First-principles data

## ThTc₄Ge₂ (No. 65)
DFT-r2SCAN results
ε′(633 nm): 21
imaginary relative permittivity (2nk) at 633 nm: 26

## LaYRu₂Ga₂ (No. 164), neutral Ru vacancy, Ru-rich
DFT-r2SCAN results
remark: Another defect let the crystal relax to a form that is 5 meV per atom lower, so the crystal may be unstable, though in a metal so small a gain may come from the sampling of k-points
ΔEf: 0.45 eV